Calculations on V5Fe4Zn3O16 (space group P-4m2, no. 115) with PBE+U (remark: another spin order may be lower) yield a total magnetic moment of 29.01 μB/formula unit. With DFT (r2SCAN), we obtain for CuNiS2 (space group Pmn2_1, no. 31) a magnetic moment of 0.00 μB per formula unit. Calculations on Cu16Cd7PdSi8Te8S24 (space group Cm) with r²SCANh yield a net magnetic moment of 0.00 μB per formula unit. Calculations on TaV2MoS6 (space group R3, no. 146) with DFT (r2SCAN) (remark: doubtful; another spin order may be lower) yield a net magnetic moment of 3.02 μB/formula unit.